When Cu2CoSnTe4 (C2, No. 5) is calculated with LDA, the net magnetic moment is 0.00 μB per formula unit. We ran r2SCAN on Au7ZnAl2 (I4/mmm, No. 139) and found that its net magnetic moment is 0.00 μB per formula unit. When AgBi3 (Im-3m, No. 229) is calculated with r2SCAN+rVV10, the net magnetic moment is 0.00 μB per formula unit. When MnPtNi6 (Pmm2) is calculated with r2SCAN (remark: another spin order may be lower), the net magnetic moment is 8.38 μB per formula unit. When La3Ag4Sn4 (Immm) is calculated with r2SCAN, the net magnetic moment is 0.00 μB per formula unit. We ran LDA on Sr2RuPbO6 (C2/m, No. 12) (remark: another spin order may be lower) and found that its net magnetic moment is 1.35 μB per formula unit. When LiLaBi2 (P4/nmm, No. 129) is calculated with r2SCAN+rVV10, the net magnetic moment is 0.00 μB per formula unit. We ran PBEsol on LiPr2Se3H (Immm) (remark: another spin order may be lower) and found that its net magnetic moment is 4.00 μB per formula unit. We ran LDA on ZrTiSn (I4/mmm, No. 139) and found that its net magnetic moment is 0.00 μB per formula unit. When Ag3Cu2F9 (R-3c, No. 167) is calculated with r2SCAN (remark: the magnetic order is undecided), the net magnetic moment is 4.00 μB per formula unit. We ran HSE06+D3 on Al2GeTe (I-42d) and found that its net magnetic moment is 0.00 μB per formula unit. When L21 Rh2MnGe is calculated with r2SCAN+rVV10, the net magnetic moment is 5.01 μB per formula unit.